Calculated properties

With r2SCAN, we obtain for monoclinic Au$_{3}$Ca$_{2}$Si (No. 8) a field gradient Vzz (Si) of 1.65 ×10²¹ V/m² and a field gradient's asymmetry (Si) of 0.68. Calculations on rhombohedral SnLi$_{2}$Br$_{6}$ (No. 148) with r2SCAN+rVV10 yield a volume of 26.6 Å³/atom. Calculations on tetragonal Hg$_{4}$ThRa$_{3}$ (No. 123) with PBEsol yield a calculated band gap of 0.00 eV. Calculations on Y2Ag2Si3 (Cmcm) with r2SCAN yield a colour CIELAB (L*) of 76, a colour CIELAB (a*) of 0.00, a colour CIELAB (b*) of 3 and a colour CIELAB (C*) of 3. With PBEsol, we obtain for trigonal Sn$_{2}$V$_{2}$TaC$_{2}$ (No. 164) a calculated band gap of 0.00 eV. Calculations on orthorhombic Zn$_{7}$Co$_{5}$Mg (No. 44) with r2SCAN (remark: metallic, and in good metals electrons carry most of the heat) yield a bulk over shear modulus of 2.54, a longitudinal sound speed of 4.90 km/s, a transverse sound speed of 2.49 km/s, a mean sound speed of 2.79 km/s, a Debye temperature of 350 K and a minimum lattice thermal conductivity of 0.97 W/(m K). Calculations on cubic Sn$_{4}$Ni$_{3}$Ti$_{4}$ (No. 215) with r2SCAN yield an energy of formation of -0.43 eV/atom. Calculations on orthorhombic In$_{2}$AlPd$_{9}$ (No. 71) (+2.4% (001) biaxial strain) with r2SCAN yield a volume of 15.7 Å³/atom. With Meep, on r2SCAN, we obtain for orthorhombic Re$_{2}$TaB (No. 63) (gap: HSE06) a mask's difference in best focus between two pitches of 7.4 nm and a contrast of the mask's dense lines of 92.7 %. With M11, we obtain for RbIrSe2 (R3m) a calculated smallest direct gap of 6.430 eV. Calculations on the V$_{\mathrm{S}}$ defect in monoclinic SnHgAg$_{2}$Se$_{3}$S (No. 8) (growth conditions most conducive to defect formation) with r2SCAN+rVV10 with HSE06 band edges (remark: further charges may be stable) yield a formation energy with Fermi level in mid gap of 1.32 eV. Calculations on CdZrF6 (Fm-3m) with r2SCAN yield a distance to the next valence band of 0.00 eV.